At the PBEsol with the coupling to phonons level, Mg2IrH6 (Fm-3m) shows a Sommerfeld constant γ of 22.96 mJ/(mol K²). At the r²SCAN level, Sr2TlAsI2 (P-6m2) shows a calculated band gap of 0.32 eV. At the PBE level, V2Os (I4/mmm) shows a net spin moment of 0.00 μB/atom. According to PET-OMAD-S (machine-learned potential), cubic perovskite RbMgF3 (Pm-3m) has an isotropic Poisson ratio (VRH) of 0.244, an aggregate compressional wave velocity V_P of 5.625 km/s, a S-wave velocity of the polycrystalline material of 3.275 km/s and an elastic Debye temperature θ_D of 455.5 K. According to PBE, Ti4Ni5Sb5 (I-4) has a net spin moment of 0.00 μB/atom. At the r²SCAN level, NaLi2Br3 (Cc) shows a density of 2.82 g/cc, a formation energy with respect to competing phases of 30 meV per atom and a cohesive energy (E_coh) of 3.10 eV/atom. According to PBEsol, AlB2-type MgB2 (P6/mmm) (+0.8% uniaxial strain along [0001]) has a strain averaged over the two transverse directions of -0.061 %. According to PBEsol, WVC2 (P-6m2) has a B_0 of 290 GPa. According to r²SCAN, BaCu2Zn3 (P6/mmm) has a solar absorptance of a flat surface of 28 %, a localised surface plasmon Q factor (−ε_1/ε_2) for 633 nm light of 0.78, an optical reflectivity at a wavelength of 633 nm of 68 % and a daylight transmittance at a film thickness of 10 nm of 30 %. According to LDA, AgCuAl (F-43m) has a volume of 16.0 Å3/atom. According to PBEsol, Al2Ga2N2PAs (Pm) (1:1 superlattice) has a density of 4.321 g/cc, a mean nearest-neighbour distance of 2.055 Å, a unit cell dimension a of 5.903 Å, a b of 3.496 Å, a c-axis lattice parameter of 6.095 Å and a lattice angle β of the conventional cell of 90.09 °. According to r2SCAN+rVV10, CsZrBr3 (P-6m2) has a maximum magnetic moment on an individual atom of 0.53 Bohr magnetons, a magnetization of 0.00 T and an energy change from FM to the most stable non-FM ordering of -5.4 meV per magnetic atom. At the r²SCAN level, RbAl3P6O20 (C2221) shows a formation energy from the elements of -2.68 eV/atom. According to r²SCAN, Sc2Bi (P63/mmc) (NM calculation) has a density of 7.01 g/cc, a cohesive energy (E_coh) of 3.90 eV/atom and an electronic DOS g(E_F) of 1.341 per eV per atom. At the PET-OMAD-S (machine-learned potential) level, NaTaN2 (R-3m) (under biaxial strain of -0.8% in the (11-20) plane) shows an E(ε) − E(0) of 1.534 meV per atom and an average in-plane stress (tensile positive) of -2.589 GPa. According to HSE06, TlAlSe2 (I4/mcm) has a calculated minimum vertical gap between the valence and conduction bands of 1.13 eV, a density of 6.03 g/cc and a formation energy with respect to competing phases of 17 meV per atom. According to r²SCAN, NbZn2Ga (P4/mmm) has an intrinsic resistivity at 300 K of 7.1 μΩ·cm. According to r2SCAN+rVV10, BaH2 (P4/nmm) has a density of 4.19 g/cc, a formation energy with respect to competing phases of 24 meV per atom and a cohesive energy (E_coh) of 2.94 eV/atom. Experiment gives BaH2 (orthorhombic, Pnma) a density of 4.16 g/cm³ (298 K). According to r²SCAN, Ba2Pt (Pnma) (no spin) has a calculated band gap of 0.00 eV. According to r2SCAN+rVV10, CoMnSe2 (I-42d) has a volume of 22.6 Å3/atom. At the r2SCAN+D4 level, Pt2AlIBr6 (P-1) shows a volume of 33.1 Å3/atom. According to PET-OMAD-S (machine-learned potential), RuCuAl4 (I422) (remark: doubtful: the cell is unstable against strain in DFT) has a single-crystal elastic constant C44 of 41.79 GPa and an isotropic Poisson ratio (VRH) of 0.366. At the HSE06@PBE level, Ag4Br3Cl (Pm-3m) shows a calculated band gap of 1.88 eV. According to r2SCAN+rVV10, KLiSc2Te4 (R-3m) has a density of 4.66 g/cc, a formation energy with respect to competing phases of 3 meV per atom and a cohesive energy (E_coh) of 4.05 eV/atom.